Calculated properties

* Ag2ZnSiTe4 (I-4): r2SCAN, quasi-harmonic to first order coefficient of linear thermal expansion parallel to c at 300 K from DFT with the r2SCAN functional -1.6 10⁻⁶/K
* Zr2Ti3Al (P-62c): r2SCAN optical dielectric constant (real part, 633 nm) 3.6, imaginary part of the dielectric function at 633 nm 28